## monoclinic RbTl2TaCl8 in P2/m
r2SCAN+rVV10 results
energy above hull: 80 meV/atom
cohesive energy: 3.62 eV/atom
density: 4.27 g/cm³
formation energy with spin-orbit coupling: -1.558 eV/atom

## non-crystalline Si-Al-Ti-O (cation ratio Si:Al:Ti = 50:40:10)
r2SCAN+rVV10 results
remark: a learned potential made the glass
harmonic heat capacity (500 K): 0.965 J/(g K)
harmonic heat capacity (600 K): 1.02 J/(g K)

## monoclinic GaAl7N8 in Cm, substitutional Mg on the Al site (Mg_Al), Wyckoff position 2a (0.09, 0, 0.67)
HSE results
remark: further charges may be stable
emission width at 300 K (electron capture at charge 0): 0.56 eV

## orthorhombic Zn2BeWN4 in Pmn21
r2SCAN shifted to the HSE06 gap results
onset of direct absorption at 1 per μm: 4.13 eV
calculated onset above band gap: 0.18 eV
onset of direct absorption at 10 per μm: 4.24 eV
direct absorption at 589 nm: 0.00 per μm
efficiency of an ideal solar cell 0.5 μm thick by direct absorption: 0.0 %

## triclinic Ca5MgFe4(CO2)2(CO3)12 in P-1
r2SCAN+U results
calculated band gap: 2.4 eV

## GdSi2/Si (100)
r2SCAN with HSE06 band edges results
remark: 4f levels left out
electron barrier: 0.431 eV
hole barrier: 0.688 eV
measured: GdSi2 on Si: Schottky barrier for electrons = 0.37 eV (n-type Si, polycrystalline metal, I-V), Schottky barrier for holes = 0.71 eV (p-type Si, polycrystalline hexagonal silicide)

## tetragonal Sr2Ru5Ga9 in I4/mmm
r²SCAN results
electrons per atom (filled shells, Ru 4d): 7.5
band centre from the Fermi level (filled shells, Ru 4d): -2.11 eV
electrons per atom (filled shells, Ga 4s): 1.1
band centre from the Fermi level (filled shells, Ga 4s): -6.79 eV
electrons per atom (filled shells, Ga 4p): 2.1
band centre from the Fermi level (filled shells, Ga 4p): -3.42 eV

## hexagonal W3VS8 in P-6m2
r2SCAN+D3(BJ) results
density of states within about 0.4 eV of the Fermi level: 0.102 states/eV per atom
spin polarisation near the Fermi level: -50.36 %
largest spin moment on one atom: 0.991 μB

## rhombohedral CaGa2As2 in R-3m, substitutional Te on the As site (Te_As), at the allowed chemical potentials that minimize its formation energy
r2SCAN with HSE06 band edges results
formation energy with Fermi level in mid gap: 1.88 eV

## tetragonal YPd9Au2 in P4/mmm
r²SCAN results
interband ε2 (3 eV): 12
interband ε2 (5 eV): 6.9

## cubic TaMo2Cr in F-43m
r²SCAN results
reflectance (450 nm): 60 %
reflectance (550 nm): 58 %
reflectance (633 nm): 59 %
reflectance (650 nm): 59 %

## tetragonal AcNpN2F in P4/nmm
HSE results
calculated band gap: 0.0 eV

## MgLa on AlN(000-1)
r²SCAN results
interface energy: 1.29 J/m²

## monoclinic Cu6Zn3Sn3Se4S8 in Cm, Zn monovacancy (V_Zn), Wyckoff position 2a (0.51, 0, 0.51)
r2SCAN with HSE06 band edges results
remark: further charges may be stable
transition level above valence band (-1/-2): 0.26 eV
transition level below conduction band (-1/-2): 0.67 eV

## monoclinic Ti4Co2Al5 in P2/m
r²SCAN results
nearest neighbours (Ti–Co): 2.41 Å
nearest neighbours (Co–Al): 2.54 Å
nearest neighbours (Al–Al): 2.68 Å

## CoAs2 in Pnnm, holes
HSE06 with spin–orbit coupling results
Seebeck coefficient at 600 K (doping 1e+18 per cm³): -3 μV/K
Seebeck coefficient at 600 K (doping 1e+19 per cm³): -3 μV/K
Seebeck coefficient at 600 K (doping 1e+20 per cm³): -2 μV/K
Seebeck coefficient at 600 K (doping 1e+21 per cm³): 0 μV/K

## orthorhombic Ag2GeSbS4 in Pmn21, substitutional N on the S site (N_S) (site 2 of 3), 1-in-16 replacement
GGA-PBEsol results
remark: doubtful: the cells may differ in a second way, such as a distortion that only some of them made, so their differences needn't come from the stated change
substitution energy: 1.5 eV

## tetragonal CrNi3Pt12 in P4/mmm
r²SCAN results
states at Fermi level with spin-orbit coupling: 1.27 per eV per atom
cohesive energy with spin-orbit coupling: 5.08 eV/atom

## CaMgPd, (100) thin film, thickness ~14 Å, Sn replacing the outermost Mg atoms
GGA-PBEsol results
work function: 4.0 eV

## wurtzite GaN in P63mc, substitutional Sn on the Ga site adjacent to substitutional In on the Ga site (Sn_Ga–In_Ga)
HSE results
remark: shallow levels aren't counted
only stable charge: 1 e

## hexagonal Ca4Bi2O9 in P63/m
r²SCAN results
formation energy: -2.2 eV/atom

## rhombohedral Gd2Ni2O5 in R32
r2SCAN+U results
formation energy: -2.6 eV/atom

## trigonal Ti3Pd4Sn2 in P-3m1
r²SCAN results
electrons per atom (filled shells, Ti 3d): 2.8
band centre from the Fermi level (filled shells, Ti 3d): -1.94 eV
electrons per atom (filled shells, Pd 4d): 9.3
band centre from the Fermi level (filled shells, Pd 4d): -3.66 eV
electrons per atom (filled shells, Sn 5s): 1.3
band centre from the Fermi level (filled shells, Sn 5s): -8.45 eV

## monoclinic AuAsTe4 in C2/m
HSE results
calculated band gap: 0.0 eV

## trigonal Ta3Cr8Ga in P3m1
r²SCAN results
unscreened plasma energy of free electrons: 2.80 eV
least unscreened plasma energy over polarisations: 2.37 eV
lowest plasmon: 21.19 eV
sunlight absorbed by an opaque piece: 38 %
daylight through a 10 nm film: 12 %
width of hyperbolic range: 0.00 eV

## monoclinic KNaCuAs in P21/m, substitutional Zn on the Cu site (Zn_Cu), 1-in-8 replacement
BEEF-vdW results
remark: doubtful: it includes the strain energy of another functional's geometry
substitution energy: 0.6 eV

## Fe21Ti9O40 in P1, element: Fe
PBEsol+U+V results
mean U by linear response: 7.04 eV
mean V to the ligands by linear response: 0.84 eV
d share of the valence-band top by PBEsol+U+V: 20 %

## non-crystalline Al-Hf-Nb-O (cation ratio Al:Hf:Nb = 70:23:7)
r2SCAN+rVV10 results
remark: a learned potential made the glass
harmonic heat capacity (500 K): 0.610 J/(g K)
harmonic heat capacity (600 K): 0.639 J/(g K)

## orthorhombic Sr3Pt3Si in Pmmn
r²SCAN results
bulk modulus: 45 GPa

## hexagonal WTe2 in P-6m2
HSE06 with spin–orbit coupling results
undoped conductivity over relaxation time (a, 600 K): 0.0011 ×10¹⁸ per Ω m s
undoped conductivity over relaxation time (a, 900 K): 0.045 ×10¹⁸ per Ω m s

## triclinic Hf7TiO16 in P-1, calculated at 300 K
r²SCAN results
cubic forces at classical thermal displacements percent of harmonic: 12
four phonon percent of heat carrying phonons scattering: 5

## cubic Ba2PdCuZn6 in Fm-3m
r²SCAN results
interband ε2 (0.5 eV): 22
interband ε2 (0.75 eV): 30
interband ε2 (1 eV): 11
interband ε2 (1.25 eV): 11
interband ε2 (1.5 eV): 13
interband ε2 (2 eV): 24